Q: What does vdW-DF2 give for langasite-type catangasite?
A: The E_form is -2.88 eV/atom.

Task: estimate the DFT (r2SCAN) result for LaY2Mg (space group P4/mmm).
Answer: E_form -0.04 eV/atom

Task: estimate the DFT (r2SCAN) result for orthorhombic Au₅NbZr₆ (space group Cmmm).
Answer: E_form -0.43 eV/atom

Task: estimate the DFT (r2SCAN) result for trigonal Sc₆Si (space group P3̄m1).
Answer: E_form -0.09 eV/atom

Q: What does DFT (r2SCAN) give for trigonal strontium closo-dodecaborate (SrB₁₂H₁₂) (space group P31c)?
A: The E_form is -0.39 eV/atom.

Task: estimate the r²SCAN+D3 result for spinel cadmium selenochromite (space group Fd3̄m) (remark: D3 may have made this false).
Answer: E_form -0.86 eV/atom

Q: What does DFT (r2SCAN) give for orthorhombic CuS₃SbSr (space group Pbam)?
A: The E_form is -1.05 eV/atom.

Task: estimate the r²SCAN+rVV10 result for P4O6S (space group P21/c).
Answer: E_form -1.56 eV/atom

Q: What does DFT (LDA) give for tetragonal Cd₂P₄SiSn (space group I4̄) (remark: doubtful: it includes the strain energy of another functional's geometry)?
A: The E_form is -0.14 eV/atom.

Q: What does DFT (r2SCAN) give for Y4Si3 (space group I-43d)?
A: The E_form is -0.83 eV/atom.

Q: What does DFT (r2SCAN) give for tetragonal GaGeLa (space group I4₁md)?
A: The E_form is -0.85 eV/atom.

Q: What does DFT (r2SCAN) give for monoclinic CuO₆PaSr₂ (space group P2₁/c)?
A: The E_form is -2.80 eV/atom.

Q: What does PET-OMAD-S+D3(BJ) (machine-learned potential) give for trigonal Ca₂Cl₂S (space group P3̄m1)?
A: The E_form is -2.48 eV/atom.

Q: What does hybrid DFT (HSE06) give for MgZnSe2 (space group Pna21)?
A: The E_form is -1.14 eV/atom.

Task: estimate the r²SCAN+rVV10 result for Sn2Pb3Se2Te3 (space group R3m).
Answer: E_form -0.47 eV/atom

Task: estimate the DFT (r2SCAN) result for monoclinic La₂RuZn₆ (space group C2/m).
Answer: E_form -0.29 eV/atom

Task: estimate the DFT (r2SCAN) result for monoclinic NdS₆Tb₃ (space group P2₁/m).
Answer: E_form -2.42 eV/atom

Task: estimate the r²SCAN+rVV10 result for cubic AgPtSe₂ (space group Fd3̄m).
Answer: E_form -0.19 eV/atom

Q: What does r²SCAN+rVV10 give for monoclinic PuS₄ScTl₂ (space group P2/m)?
A: The E_form is -1.54 eV/atom.

Q: What does DFT (r2SCAN) give for hexagonal Ag₆Ca₂La (space group P6/mmm)?
A: The E_form is -0.26 eV/atom.

Task: estimate the DFT (r2SCAN) result for orthorhombic Al₄CuPtY₂ (space group Amm2).
Answer: E_form -0.80 eV/atom

Task: estimate the DFT (r2SCAN) result for orthorhombic Ca₃LaPd₂ (space group Pmc2₁).
Answer: E_form -0.51 eV/atom

Task: estimate the r²SCAN+rVV10 result for monoclinic Cl₈KSbSr₂ (space group P2/m).
Answer: E_form -2.14 eV/atom

Q: What does MACE-MPA-0 (machine-learned potential) give for PtAg2Cu4 (space group R3m)?
A: The E_form is 0.02 eV/atom.

Task: estimate the r²SCAN+rVV10 result for rhombohedral NbRbSe₂ (space group R3m).
Answer: E_form -1.16 eV/atom

Task: estimate the DFT (r2SCAN) result for orthorhombic Sn₂Th (space group Cmcm).
Answer: E_form -0.58 eV/atom

Task: estimate the PBE0 result for half-Heusler lithium zinc phosphide.
Answer: E_form -0.66 eV/atom

Q: What does DFT (r2SCAN) give for Mg2Au3Zn (space group P4/mmm)?
A: The E_form is -0.49 eV/atom.

Task: estimate the DFT (r2SCAN) result for hexagonal Ga₃IrNi₂Ti₃ (space group P6̄2m).
Answer: E_form -0.62 eV/atom

Task: estimate the DFT (r2SCAN) result for 6H-perovskite Ba₃CaO₉Sb₂.
Answer: E_form -2.59 eV/atom

Task: estimate the DFT (r2SCAN) result for Cd2Zn3Te2O3 (space group P1).
Answer: E_form -0.94 eV/atom

Task: estimate the DFT (r2SCAN) result for monoclinic lithium trifluoroberyllate (LiBeF₃) (space group C2/c).
Answer: E_form -3.38 eV/atom
Experimentally, LiBeF3 (phase not stated) has a formation enthalpy of -394.55 kcal/mol (298 K).